| Compound | Symmetry | System | Functional | Remark | Result |
|---|---|---|---|---|---|
| Ca$_4$N$_2$S | Cmcm, no. 63 | - | r2SCAN | - | centroid of the Ca-projected phonon DOS 206 cm-1; centroid of the N-projected phonon DOS 346 cm-1; centroid of the S-projected phonon DOS 207 cm-1 |
| Sm$_3$GaO$_6$ | Cmc2$_1$, no. 36 | - | r2SCAN | - | conduction-band density-of-states effective mass 0.48 m_0; CB effective density of states at 300 K 8.2e+18 cm^-3; energy difference between the first and second conduction bands 0.81 eV; effective mass of holes 2.2 m_0; density of states effective mass of holes 3.7 m_0; N$_V$ (300 K) 1.8e+20 cm^-3 |
| Hf$_3$CN$_2$ | P$\bar{3}$m1, no. 164 | - | r2SCAN | - | imaginary part of the dielectric constant due to interband transitions at 3 eV 2.5; imaginary part of the dielectric constant due to interband transitions at 5 eV 6.6 |
| InAl$_3$Te$_6$ | Pm, no. 6 | - | r2SCAN | - | calculated energy band gap 1.1 eV |
| Ni$_2$CdZn$_2$Se$_5$ | I$\bar{4}$m2, no. 119 | - | TASK | - | density of states within about 0.2 eV of the Fermi energy 0.527 states/eV per atom |
| BaPd$_4$Ge$_4$ | I4/m, no. 87 | - | r2SCAN | - | electron occupation of the 4p subshell per germanium atom 2.8; centre of gravity of the occupied Ge 4p states with respect to the Fermi energy -3.40 eV |
| ZrRhCoAl | F$\bar{4}$3m, no. 216 | - | rev-vdW-DF2 | not the ground state | volume per atom 15 Å3/atom |
| MgMoB4 | Immm | - | r2SCAN | - | reflectance trough wavelength 440 nm; reflectance at the dip minimum 32 % |
| double perovskite Ca$_2$ScSbO$_6$ | - | Sc$_{Sb}$, in the growth that favours it most | r2SCAN with HSE06 band edges | further charges may be stable | charge-state -1 formation energy (E$_F$ at the VB maximum) 4.51 eV; charge-state -2 formation energy (E$_F$ at the VB maximum) 6.01 eV |
| TlMnO$_3$ | C2/c, no. 15 | - | r2SCAN+U | - | Néel transition temperature 162 K; mean-field ordering temperature 254 K; paramagnetic Curie–Weiss temperature 218 K; spin wave (SW) bandwidth W$_{SW}$ 63 meV; maximum magnon propagation speed 3.9 km/s; min. magnon speed 1.3 km/s |
| Ti$_2$Fe$_3$ | I4/mmm, no. 139 | - | r2SCAN | - | volume per atom 13 Å3/atom |
| ZnGeAsP | Cc, no. 9 | Vac$_{As}$, in the growth that favours it most | r2SCAN with HSE06 band edges | further charges may be stable | defect formation enthalpy with the Fermi energy at midgap 1.64 eV |
| Li$_4$Sm$_3$YSe$_8$ | R$\bar{3}$m, no. 166 | - | r2SCAN | - | effective mass of holes in the a–b plane 1.9 m_0; hole mass parallel to the c-axis 0.34 m_0 |
| K$_3$(CO$_3$)F | R$\bar{3}$c, no. 167 | - | r2SCAN | - | rms displacement of K along c at 298 K 0.148 Å; u$_{rms}$,⊥c(K, 298 K) 0.138 Å; rms displacement of C along c at 298 K 0.116 Å; u$_{rms}$,⊥c(C, 298 K) 0.124 Å; rms displacement of O along c at 298 K 0.189 Å; u$_{rms}$,⊥c(O, 298 K) 0.134 Å |
| Ba3Lu2O7 | I4/mmm | - | r2SCAN | - | ρ × λ (worst axis) 278 ×10⁻¹⁶ Ω m²; spin polarization of the current -99 % |
| Ni$_2$IrAu | P4/mmm, no. 123 | - | r2SCAN+SOC | - | magnetic anisotropy constant K -4.94 MJ/m³; magnetocrystalline anisotropy (MCA) -0.55 meV per magnetic atom |
| VWSn | I4/mmm | - | HSE06 | - | density of states within about 0.2 eV of the Fermi energy 0.586 states/eV per atom |
| ZrAuLi$_2$ | Pmm2, no. 25 | - | PET-MAD-S 1.6 (machine-learned potential) | doubtful: it relaxed to a cell whose proportions differ from the given one's by over 8% | formation enthalpy -0.2 eV/atom |
| Fe$_2$Pd$_3$Pt$_2$Ni | Amm2, no. 38 | -3% uniaxial strain along [010] | PBEsol | - | density of states within about 0.2 eV of the Fermi energy 1.019 states/eV per atom; spin polarization near the Fermi level -36.14 %; maximum site-projected spin moment 2.895 μ_B; uniaxial tensile stress (negative in compression) -9.462 GPa |
| Ia$\bar{3}$ Lu$_2$O$_3$ (100) on a P4/nmm SnO (001) substrate | - | - | r2SCAN+rVV10 with HSE06 band edges | - | VBO (Lu$_2$O$_3$ relative to SnO) -3.98 eV; CBO (Lu$_2$O$_3$ relative to SnO) 1.50 eV |
| Li$_7$N$_2$At | R3m, no. 160 | - | r2SCAN | - | energy spacing of the two uppermost valence bands 0.00 eV |
| Ge$_4$SeS$_3$ | P$\bar{1}$, no. 2 | N$_{Se}$ | HSE06 | further charges may be stable | (0/−) acceptor level above the valence band 0.21 eV; (0/−) acceptor level below the conduction band 1.43 eV |
| MgPtCu$_2$ | P4/mmm, no. 123 | - | r2SCAN | - | Fermi-level density of states g(E$_F$) in the presence of SOC 0.20 per eV per atom; E$_{coh}$ with spin-orbit coupling 4.04 eV/atom |
| Ti$_3$O$_4$ | Fmmm, no. 69 | - | PBEsol | doubtful: two programs disagree under PBEsol | extinction coefficient at 589 nm 3.263; extinction coefficient at 193 nm 0.946 |